Computed values

compound & space group & functional & total (electronic + ionic) dielectric constant \\
\hline
Li3Sr2NbN4 & No. 58 & DFT-r2SCAN & 16.5 \\
Tl2ZrSe3 & No. 11 & r2SCAN and r2SCAN+rVV10 & 28.3 \\
MnCr2GeSe6 & No. 146 & r2SCAN+U and HSE06 & 21.1 \\
GaSnO3 & No. 162 & DFT-PBEsol & 9.5 \\